First-principles data

Calculations on the (101) facet of BaCu$_2$O$_3$ (barium copper oxide) in Cmmm (BaCu$_2$O$_3$-terminated, with BaCu$_2$O$_3$ beneath) with r2SCAN yield an out-of-plane displacement of outer copper atoms (positive away from the slab centre) of -0.28 Å and an out-of-plane displacement of outer barium atoms (positive away from the slab centre) of 0.00 Å. Calculations on potassium tetrabromopalladate (111) in P4/mmm (Br-terminated, with K$_2$PdBr$_2$ beneath) with r²SCAN+rVV10 yield an out-of-plane displacement of outer bromine atoms (positive away from the slab centre) of -0.02 Å. Calculations on the (131) facet of LaNiGe$_2$ (lanthanum nickel germanide) in Cmcm (Ni-terminated, with Ge beneath) with r2SCAN yield an out-of-plane displacement of outer nickel atoms (positive away from the slab centre) of -0.57 Å. With r2SCAN, we obtain for Mn5Si3-type Zr$_5$Si$_3$ (10$\bar{1}$1) in P6$_3$/mcm (terminated by half a layer of Zr, with Si beneath) an out-of-plane displacement of outer zirconium atoms (positive away from the slab centre) of -0.26 Å. Calculations on BaTeS$_3$ (011) in Pnma (terminated by half a layer of Te, with S beneath) with r²SCAN+rVV10 yield an out-of-plane displacement of outer tellurium atoms (positive away from the slab centre) of -0.20 Å. Calculations on BaGeAs$_2$O$_8$ (001) in C2/m (terminated by half a layer of Ba, with O beneath) with r2SCAN yield an out-of-plane displacement of outer barium atoms (positive away from the slab centre) of -0.35 Å. With r2SCAN, we obtain for the (100) surface of marcasite FeTe2 in Pnnm (ending in Te over Fe) an out-of-plane displacement of outer tellurium atoms (positive away from the slab centre) of 0.04 Å. Calculations on the (111) facet of Ba$_2$NiRhO$_6$ (barium nickel rhodium oxide) in Fm$\bar{3}$m (terminated by half a layer of Ni, with BaO$_3$ beneath) with r²SCAN+U yield an out-of-plane displacement of outer nickel atoms (positive away from the slab centre) of -0.63 Å. Calculations on the (001) surface of BaHfS3 in Pnma (ending in 2 S over S) with r2SCAN yield an out-of-plane displacement of outer sulfur atoms (positive away from the slab centre) of -0.12 Å. With r2SCAN, we obtain for the (010) facet of Ta$_6$S (tantalum sulfide) in P$\bar{1}$ (Ta-terminated, with Ta and S beneath) an out-of-plane displacement of outer tantalum atoms (positive away from the slab centre) of -0.26 Å. With r2SCAN, we obtain for intermetallic Ca$_3$Pd$_2$ (11$\bar{2}$6) in R$\bar{3}$ (Ca$_3$Pd-terminated, with Ca$_3$Pd$_4$ beneath) an out-of-plane displacement of outer palladium atoms (positive away from the slab centre) of -0.37 Å. Calculations on SrBaSiS$_4$ (10$\bar{1}$) in P2$_1$/m (Sr-terminated, with S beneath) with r²SCAN+rVV10 yield an out-of-plane displacement of outer strontium atoms (positive away from the slab centre) of -0.27 Å. With r2SCAN, we obtain for the (100) surface of SrTm2O4 in Pnma (ending in half a plane of Sr over O, O, Tm2O, O, O, Tm2O, O, O, 2 Sr and O) an out-of-plane displacement of outer strontium atoms (positive away from the slab centre) of -0.22 Å. With r²SCAN+rVV10, we obtain for Cl6HoNa3(001) in P21/c, no. 14 (NaCl termination above Cl) an out-of-plane displacement of outer chlorine atoms (positive away from the slab centre) of 0.09 Å and an out-of-plane displacement of outer sodium atoms (positive away from the slab centre) of -0.47 Å. With r2SCAN, we obtain for the (1110) facet of Zn$_4$BeS$_5$ (zinc beryllium sulfide) in I$\bar{4}$m2 (Zn$_4$BeS$_5$-terminated, with Zn$_4$BeS$_5$ beneath) an out-of-plane displacement of outer zinc atoms (positive away from the slab centre) of -0.39 Å and an out-of-plane displacement of outer beryllium atoms (positive away from the slab centre) of -0.53 Å. With r2SCAN, we obtain for the (100) facet of TaVO$_5$ (tantalum vanadium oxide) in Pnma (O-terminated, with V beneath) an out-of-plane displacement of outer oxygen atoms (positive away from the slab centre) of -0.16 Å. Calculations on UO$_2$Br (010) in Cmcm (Br-terminated, with UO beneath) with r²SCAN+rVV10 yield an out-of-plane displacement of outer bromine atoms (positive away from the slab centre) of 0.01 Å. With r2SCAN, we obtain for the (101) facet of SrRu$_2$As$_2$ (strontium ruthenium arsenide) in I4/mmm (As-terminated, with Ru beneath) an out-of-plane displacement of outer arsenic atoms (positive away from the slab centre) of 0.01 Å. Calculations on rock-salt tin monophosphide (110) (terminated by half a layer of SnP, with SnP beneath) with r2SCAN yield an out-of-plane displacement of outer tin atoms (positive away from the slab centre) of -0.21 Å and an out-of-plane displacement of outer phosphorus atoms (positive away from the slab centre) of 0.03 Å. Calculations on the (10$\bar{1}$0) facet of Sr$_3$MnN$_3$ (strontium manganese nitride) in P6$_3$/m (Sr-terminated, with N and Sr beneath) with r2SCAN yield an out-of-plane displacement of outer strontium atoms (positive away from the slab centre) of -0.03 Å.